Simulation summary

Task: estimate the SevenNet-0 (machine-learned potential) result for tetragonal Sr₂MgWO₆.
Answer: cell volume 257.9 Å³ and number of formula units Z 2

Q: What does r2SCAN meta-GGA give for In2AlGaP2As2 in P1?
A: The volume of the unit cell is 387.2 Å³ and the number of formula units Z is 2.